HSE06 predicts that the SrFe$_{3}$O(PO$_{4}$)$_{3}$(001) surface in P2$_{1}$/m, monoclinic (terminated by O over O and 2 O, from the bulk band edges) has a surface EA of 6.14 eV.
r2SCAN+rVV10 gives aurivilliusite (Hg$_{2}$OI) an effective hole mass along a direction 7° from the a axis of 0.70 m_0, a hole effective mass along [010] of 0.89 m_0 and a m* of holes at 7° from the normal to (001) of 2.1 m_0.
r2SCAN gives NaTlSiF$_{6}$ in P312, trigonal a F 2p PDOS per atom integrated over occupied states of 5.7 and a band center ε_2p − E$_{VBM}$ of occupied F states of -2.88 eV.
r2SCAN+U+rVV10 gives Rb$_{3}$Mn$_{2}$GeBr$_{9}$ in P-3m1, trigonal a VB1–VB2 splitting in the spin channel of the VBM of 0.79 eV.
r2SCAN predicts that Mg$_{2}$Pd$_{8}$Sb in Immm, orthorhombic has a partial DOS of Pd 4d states at E$_{F}$ per eV and Pd atom of 0.23, a partial DOS of Sb 5s states at E$_{F}$ per eV and Sb atom of 0.058 and a partial DOS of Sb 5p states at E$_{F}$ per eV and Sb atom of 0.50.
r2SCAN+rVV10 predicts that Li$_{2}$UAt$_{6}$ in P-31m, trigonal has a DOS effective mass m$_{d}$* of the conduction band of 9.4 m_0, a N$_{C}$ (300 K) of 7.2e+20 cm⁻³, a ΔE to next CB (same spin) of 0.00 eV, a hole effective mass m$_{p}$* of 4.5 m_0, a m$_{dh}$* of 4.2 m_0 and a VB effective density of states at 300 K of 2.2e+20 cm⁻³.
r2SCAN gives type-IV clathrate Si in P6/mmm (at 300 K) an a-axis lattice thermal conductivity of a single 100 nm grain of 9.6 W/(m K), a lattice thermal conductivity along the b axis within a single 100 nm grain of 9.6 W/(m K) and a κ$_{L}$ ∥ c (within one 100 nm grain) of 10 W/(m K).
r2SCAN+rVV10 predicts that CaAg (010) (Cmcm)/Nd$_{2}$O$_{2}$Se (0001) (P-3m1) has a smallest cross-interface atomic separation of 2.34 Å and an interface dipole Δ of 0.62 eV.
r2SCAN gives Ge3N4 in R-3m a net magnetization of 0.00 μB/atom.
HSE06 gives Ti$_{2}$GeO$_{5}$ in Pmmn, orthorhombic a calculated minimum vertical gap between the valence and conduction bands of 3.70 eV, a theoretical density of 4.16 g/cm3 and a decomposition energy (negative if stable) of 223 meV atom⁻¹.
HSE06 predicts that Cs$_{2}$HgGeCl$_{6}$ in Fm-3m, cubic has a calculated E$_{g}$^dir of 2.362 eV.
r2SCAN gives Ca3RhIn3Ge2 in P-62m an average Bader charge of Ca of 1.36 e, an average Bader charge of Rh of -1.28 e, an average Bader charge of In of 0.00 e and an average Bader charge of Ge of -1.41 e.